First-principles data

| crystal | space group | functional | modulus of elasticity in shear [GPa] | E [GPa] |
|---|---|---|---|---|
| Ni3InN | Pm-3m | DFT-r2SCAN | 72 | 194 |